DFT results

BiInTe<sub>3</sub> (R3m) was studied in r²SCAN+rVV10, where its low-frequency dielectric constant equals 57.4.
MgBe<sub>2</sub>Cl<sub>6</sub> (P2<sub>1</sub>/c) was studied in r²SCAN+rVV10, where its low-frequency dielectric constant equals 4.9.
In<sub>2</sub>O<sub>3</sub> (P-3m1) was studied in PBEsol (remark: doubtful), where its low-frequency dielectric constant equals 39.0.
Within PBEsol, 3C-GeC (+2% biaxial strain in the (001) plane) is found to have a low-frequency dielectric constant of 11.3.
Y2CI2 (P-3m1) was studied in r²SCAN+rVV10, where its low-frequency dielectric constant equals 27.9.
Within PBE+D3(BJ), ZrNBr (Pmmn) is found to have a low-frequency dielectric constant of 16.7.
Within PBEsol, sinoite (Si<sub>2</sub>N<sub>2</sub>O) (+2% biaxial strain in the (100) plane, other dimensions held) is found to have a low-frequency dielectric constant of 6.3. In the lab, unstrained Si2N2O (orthorhombic, Cmc21) shows a static permittivity of 6.1 (ceramic, sintered with Li2O additive).
Within r²SCAN, PdGeS (Pca21) is found to have a low-frequency dielectric constant of 29.2.
BAlN2 (P3m1) was studied in PBEsol, where its low-frequency dielectric constant equals 10.3.
Within r²SCAN+rVV10, BiSbSeS2 (R3m) is found to have a low-frequency dielectric constant of 107.5.
Within r²SCAN, ZrSiC<sub>2</sub> (R3m) is found to have a low-frequency dielectric constant of 18.3.
Within r²SCAN, Mg<sub>2</sub>Zn<sub>2</sub>SnSiO<sub>8</sub> (Imm2) is found to have a low-frequency dielectric constant of 12.0.
CdTeMoO<sub>6</sub> (P-42<sub>1</sub>m) (-1.2% biaxial strain in the (001) plane) was studied in PBE+D3(BJ), where its low-frequency dielectric constant equals 21.1.
BaGeP<sub>2</sub>S<sub>6</sub> (P2<sub>1</sub>) was studied in r²SCAN+rVV10, where its low-frequency dielectric constant equals 11.6.
Y<sub>2</sub>InN<sub>3</sub> (P-3m1) (at 15 GPa) was studied in PBEsol, where its low-frequency dielectric constant equals 33.6.
rock-salt SrS (+4.5% biaxial strain in the (111) plane) was studied in PBEsol, where its low-frequency dielectric constant equals 13.1. Experimentally, unstrained SrS (Fm-3m) has a static permittivity of 9.4.
langbeinite-type Cs<sub>2</sub>Mg<sub>2</sub>W<sub>3</sub>O<sub>12</sub> was studied in r²SCAN, where its low-frequency dielectric constant equals 6.7.
Within PBEsol, MgInAlO<sub>4</sub> (R3m) is found to have a low-frequency dielectric constant of 8.9.
Tl<sub>2</sub>SrCl<sub>4</sub> (I4/mmm) was studied in r²SCAN, where its low-frequency dielectric constant equals 13.2.
Within PBEsol, Li<sub>2</sub>S (Fm-3m) (on the lattice of Li2Se) is found to have a low-frequency dielectric constant of 9.9.
NaLi<sub>5</sub>S<sub>3</sub> (Imm2) was studied in PBEsol, where its low-frequency dielectric constant equals 8.3.
ScAlO<sub>3</sub> (P6<sub>3</sub>/mmc) was studied in PBEsol, where its low-frequency dielectric constant equals 17.0.
Within r²SCAN+rVV10, KBe<sub>2</sub>(BO<sub>3</sub>)F<sub>2</sub> (R-3c) is found to have a low-frequency dielectric constant of 5.0.
Within PBEsol, Rb<sub>6</sub>Te<sub>2</sub>Se (Immm) is found to have a low-frequency dielectric constant of 6.1.
CaAlTaO<sub>5</sub> (C2/c) was studied in r²SCAN, where its low-frequency dielectric constant equals 27.3.
Within r²SCAN, BaZn<sub>2</sub>V<sub>2</sub>O<sub>8</sub> (P-3) is found to have a low-frequency dielectric constant of 8.4.
α-quartz SiO<sub>2</sub> (P3<sub>2</sub>21) (-2% uniaxial strain along [0001]) was studied in PBEsol, where its low-frequency dielectric constant equals 4.7. Measurements on unstrained SiO2 (quartz, P3121) find a static permittivity of 4.5 (at 1.8 GHz).
Within r²SCAN, MgSb2O4 (P42/mbc) is found to have a low-frequency dielectric constant of 9.1.
SnBrF (P2<sub>1</sub>) was studied in r²SCAN+rVV10, where its low-frequency dielectric constant equals 20.8.
Within r²SCAN, LiScMgSb<sub>2</sub> (P3m1) is found to have a low-frequency dielectric constant of 25.1.
ScTiTaO<sub>6</sub> (C2/m) was studied in PBEsol, where its low-frequency dielectric constant equals 58.0.
Lu2TaNbO8 (P2) was studied in PBEsol, where its low-frequency dielectric constant equals 17.7.